Computed values

We ran r²SCAN on hauerite (MnS2) (Pa-3) and found that its vibrational Helmholtz free energy at 50 K is 39 meV/atom, its vibrational Helmholtz free energy at 100 K is 37 meV/atom, its vibrational Helmholtz free energy at 200 K is 22 meV/atom, its vibrational Helmholtz free energy at 298 K is -3 meV/atom, its vibrational Helmholtz free energy at 600 K is -121 meV/atom and its vibrational Helmholtz free energy at 1000 K is -337 meV/atom.
We ran r²SCAN on LiSr2CN2Br3 (Fd-3m) and found that its vibrational Helmholtz free energy at 50 K is 55 meV/atom, its vibrational Helmholtz free energy at 100 K is 50 meV/atom, its vibrational Helmholtz free energy at 200 K is 29 meV/atom, its vibrational Helmholtz free energy at 298 K is -2 meV/atom, its vibrational Helmholtz free energy at 600 K is -134 meV/atom and its vibrational Helmholtz free energy at 1000 K is -366 meV/atom.
We ran r²SCAN on TiAg2SiO5 (P4/nmm) and found that its vibrational Helmholtz free energy at 50 K is 67 meV/atom, its vibrational Helmholtz free energy at 100 K is 63 meV/atom, its vibrational Helmholtz free energy at 200 K is 48 meV/atom, its vibrational Helmholtz free energy at 298 K is 25 meV/atom, its vibrational Helmholtz free energy at 600 K is -81 meV/atom and its vibrational Helmholtz free energy at 1000 K is -275 meV/atom.
We ran r²SCAN on GaYSr2S5 (Cmc21) and found that its vibrational Helmholtz free energy at 50 K is 34 meV/atom, its vibrational Helmholtz free energy at 100 K is 31 meV/atom, its vibrational Helmholtz free energy at 200 K is 13 meV/atom, its vibrational Helmholtz free energy at 298 K is -15 meV/atom, its vibrational Helmholtz free energy at 600 K is -144 meV/atom and its vibrational Helmholtz free energy at 1000 K is -373 meV/atom.